Simulation summary

crystal & symmetry & functional & remark & formation energy [eV/atom] \\
\hline
Sc5InN6 & P-3m1 & DFT (r2SCAN) & - & -1.82 \\
tetragonal HgRh2NiC & No. 123 & DFT (r2SCAN) & - & 0.05 \\
orthorhombic CdSnSe & No. 67 & PBEsol+D3(BJ) & doubtful: it includes the strain energy of another functional's geometry & -0.18 \\
monoclinic Na5ClF4 & No. 12 & DFT (r2SCAN) & - & -2.72 \\
Pb2Ta2O7 & C2/m & DFT (r2SCAN) & - & -2.42 \\
cubic CsBePO3F2 & No. 198 & DFT (r2SCAN) & - & -2.90 \\
Ga7AlP8 & R3m & PET-OMAD-S (machine-learned potential) & - & -0.42 \\
hexagonal Sr2NiCuAs2 & No. 187 & DFT-LDA & - & -0.79 \\
orthorhombic MoNbS4 & No. 59 & r2SCAN+SOC & doubtful: it includes the strain energy of another functional's geometry & -1.10 \\
orthorhombic ordered Cs0.75Na0.25S & No. 71 & DFT (PBEsol) & - & -0.93 \\
stannite Cu2CdGeS4 & - & DFT (r2SCAN) & - & -0.52 \\
orthorhombic Ta3CoB5 & No. 38 & DFT (r2SCAN) & - & -0.63 \\
CaHf2Ir2 & I4/mmm & r2SCAN-L & - & -0.83 \\
tetragonal Rh2CoAl3 & No. 123 & r2SCAN+rVV10 & - & -0.95 \\
monoclinic CsCu2Cl2I & No. 11 & DFT (r2SCAN) & - & -1.09 \\
orthorhombic Mg2Pt3Zn & No. 65 & DFT (r2SCAN) & - & -0.82 \\